Simulation summary

With r2SCAN meta-GGA, we obtain for rutile-type ZrO2 a volume of the unit cell of 77.18 Å³, a number of atoms in the cell of 6 and a volume per atom of 12.86 Å³.
With r2SCAN meta-GGA, we obtain for tetragonal Ti5AlTe2 (I4/mcm) a volume of the unit cell (Z = 4) of 566.1 Å³.
Calculations on triclinic C8H12O4 (P-1) with rVV10 yield a volume of the unit cell of 190.1 Å³, a number of formula units Z of 1 and a volume per atom of 7.919 Å³.
Calculations on orthorhombic MgGaAlO4 (Imma) with HSE06 hybrid DFT yield a volume of the unit cell (Z = 4) of 276.7 Å³.
With DFT (PBEsol), we obtain for monoclinic TaNb2Mo3Al2 (C2) a volume of the unit cell of 254.7 Å³, a number of atoms in the cell of 16 and a volume per atom of 15.92 Å³.
With r2SCAN+rVV10, we obtain for monoclinic TaNi2Te3 (P2_1/m) a volume of the unit cell (Z = 2) of 273.4 Å³.
With r2SCAN+rVV10, we obtain for tetragonal BaCrP (P4/nmm) a volume of the unit cell (6 atoms) of 167.5 Å³ and a volume per atom of 27.91 Å³.
Calculations on hexagonal In2SeS (P-6m2) with SevenNet-l3i5+D3(BJ) (machine-learned potential) yield a volume of the unit cell of 226.4 Å³, a number of formula units Z of 2 and a volume per atom of 28.31 Å³.
Calculations on cubic CoCu3 (Pm-3m) with EAM (force field) yield a volume of the unit cell (Z = 1) of 46.56 Å³.
With DFT (PBEsol), we obtain for orthorhombic FeCo3Ga2 (Cmmm) a volume of the unit cell of 137.5 Å³ and a number of atoms in the cell of 12.
Calculations on rhombohedral Cu3MgFe2O8 (R-3m) with r2SCAN+U yield a volume of the unit cell (hexagonal axes) of 428.0 Å³, a number of atoms in the cell of 42 and a volume per atom of 10.19 Å³.
Calculations on cubic Ge7C (P-43m) with PET-OMat-S (machine-learned potential) yield a volume of the unit cell (Z = 1) of 164.0 Å³.
Calculations on monoclinic Ba8NiIn2 (C2/m) with r2SCAN meta-GGA yield a volume of the unit cell of 1120 Å³ and a number of formula units Z of 2.
With r2SCAN+rVV10, we obtain for rhombohedral Tl3Ce3TiS8 (R-3m) a volume of the unit cell (hexagonal axes) of 1257 Å³ and a number of formula units Z of 3.
Calculations on tetragonal In8As7NS32 (I-4) with HSEsol yield a volume of the unit cell of 2372 Å³ and a number of atoms in the cell of 96.
Calculations on Ag2HgOBr2 (Cmc21) with r2SCAN+rVV10 yield a volume of the unit cell of 567.4 Å³ and a number of atoms in the cell of 24.
With r2SCAN meta-GGA, we obtain for hexagonal MnBe2 (P6_3/mmc) a volume of the unit cell of 112.2 Å³, a number of formula units Z of 4 and a volume per atom of 9.350 Å³.
Calculations on ZrVO3(PO4) (R3m) with r2SCAN+U yield a volume of the unit cell (hexagonal axes) of 542.7 Å³ and a number of atoms in the cell of 30.
Calculations on rhombohedral Sc2SeO (R-3m) with AM05 yield a volume of the unit cell (hexagonal axes) of 179.5 Å³, a number of formula units Z of 3 and a volume per atom of 14.96 Å³.
Calculations on hexagonal MgZr12CdC6Te4 (P-6) with r2SCAN meta-GGA yield a volume of the unit cell of 439.4 Å³ and a number of formula units Z of 1.
With DFT (PBEsol), we obtain for orthorhombic Zr3Co3ZnHg2 (Amm2) a volume of the unit cell (Z = 2) of 291.6 Å³.
Calculations on rhombohedral ordered Cd0.6Mg0.4Se0.2Te0.8 (R3m) with DFT (PBEsol) yield a volume of the unit cell (hexagonal axes) of 977.3 Å³, a number of atoms in the cell of 30 and a volume per atom of 32.58 Å³.
With MACE-MPA-0+D3(BJ) (machine-learned potential), we obtain for Sb2Te5 (C2/m) (remark: doubtful: it relaxed to a cell whose proportions differ from the given one's by over 8%) a volume of the unit cell of 458.1 Å³ and a number of atoms in the cell of 14.
Calculations on Cu2FeF6 (P-1) with r2SCAN+U yield a volume of the unit cell (9 atoms) of 128.2 Å³ and a volume per atom of 14.24 Å³.
Calculations on tetragonal NaMnO2 (I-42d) with r2SCAN+U yield a volume of the unit cell of 192.6 Å³ and a number of atoms in the cell of 16.
Calculations on wurtzite CdSe (P63mc) with DFT (PBEsol) yield a volume of the unit cell (Z = 2) of 112.1 Å³.
Calculations on orthorhombic NiIn3 (Immm) with PET-OMat-S (machine-learned potential) yield a volume of the unit cell (Z = 2) of 174.5 Å³.
With MACE-MPA-0 (machine-learned potential), we obtain for orthorhombic CaMnSnO4 (Imma) a volume of the unit cell (Z = 4) of 401.1 Å³.
Calculations on cubic Y3Th5Ru8 (Pm-3m) with r2SCAN+rVV10 yield a volume of the unit cell of 337.1 Å³ and a number of atoms in the cell of 16.
Calculations on rhombohedral Ti2GaO (R3m) with MACE-MPA-0 (machine-learned potential) yield a volume of the unit cell (hexagonal axes, Z = 3) of 154.0 Å³.
With RPBE, we obtain for tetragonal BaCuSF (P4/nmm) a volume of the unit cell (Z = 2) of 162.1 Å³.
With r2SCAN+U, we obtain for monoclinic ZrTiVO6 (P2_1/c) a volume of the unit cell (72 atoms) of 825.1 Å³.